Task: estimate the r²SCAN result for AmO2 (Fm-3m).
Answer: magnetic moment per atom 1.67 μ_B/atom

Task: estimate the r2SCAN+rVV10 result for SiS₃ (C2).
Answer: magnetic moment per atom 0.00 μ_B/atom

Q: What does r2SCAN+U give for PaInMn₂O₆ (R3)?
A: The magnetic moment per atom is 0.00 μ_B/atom.

Task: estimate the r²SCAN result for Zr₄Y₂O₁₁ (Cm).
Answer: magnetic moment per atom 0.00 μ_B/atom

Task: estimate the r²SCAN result for InNi₂Sc₈ (C2/m).
Answer: magnetic moment per atom 0.28 μ_B/atom

Q: What does r²SCAN give for Ga₂RhMn (P4/mmm)?
A: The magnetic moment per atom is 0.00 μ_B/atom.

Q: What does r²SCAN give for NaCl (P63/mmc)?
A: The magnetic moment per atom is 0.00 μ_B/atom.

Q: What does r²SCAN give for TaFePtPd (I-4m2) (-2% biaxial strain in the (001) plane)?
A: The magnetic moment per atom is 0.53 μ_B/atom.

Q: What does r2SCAN+U give for PtNiF₆ (R-3)?
A: The magnetic moment per atom is 0.25 μ_B/atom.
Measurements on it find a saturation moment per atom of 0.136 μB (LiSbF6 type, 4.2 K, magnetization vs 1/H).

Task: estimate the r2SCAN+U result for YbMnP₂O₈ (P-1).
Answer: magnetic moment per atom 0.00 μ_B/atom

Task: estimate the r²SCAN result for Ba3Ir4Zn2 (C2/m).
Answer: magnetic moment per atom 0.11 μ_B/atom

Q: What does r2SCAN+U give for Mn3In3SnSbO12 (R3)?
A: The magnetic moment per atom is 0.00 μ_B/atom.

Q: What does r²SCAN give for Cr₂Na₃P₃S₁₂ (P2₁/c)?
A: The magnetic moment per atom is 0.00 μ_B/atom.

Task: estimate the r²SCAN result for AlVNb₆ (Pm-3).
Answer: magnetic moment per atom 0.15 μ_B/atom

Q: What does GGA-PBEsol give for Al₂Co₂Ir₂MnHf (P-4m2)?
A: The magnetic moment per atom is 0.62 μ_B/atom.

Task: estimate the HISS result for HfCo₂NiO₆ (R3) (+1.6% biaxial strain in the (0001) plane).
Answer: magnetic moment per atom 0.20 μ_B/atom

Q: What does r²SCAN give for Gd₂O₂Te (I4/mmm)?
A: The magnetic moment per atom is 0.00 μ_B/atom.

Task: estimate the LDA result for SnV2S6 (C2/m) (spins alternating (010) planes).
Answer: magnetic moment per atom 0.00 μ_B/atom

Q: What does r2SCAN+rVV10 give for CsBaCa2Sb2 (P4/nmm) (remark: the magnetic order is undecided)?
A: The magnetic moment per atom is 0.16 μ_B/atom.

Q: What does r2SCAN+U give for Fe₂O₅P (C2/c)?
A: The magnetic moment per atom is 0.00 μ_B/atom.

Task: estimate the r²SCAN result for Al₈Co₂Fe (Immm).
Answer: magnetic moment per atom 0.00 μ_B/atom

Task: estimate the r2SCAN+rVV10 result for BeHgTe₂ (I-42d).
Answer: magnetic moment per atom 0.00 μ_B/atom

Task: estimate the r2SCAN+rVV10 result for TiSc₂Te₄ (C2/m).
Answer: magnetic moment per atom 0.00 μ_B/atom

Q: What does r²SCAN give for Hf₃O₅ (P2₁/c)?
A: The magnetic moment per atom is 0.00 μ_B/atom.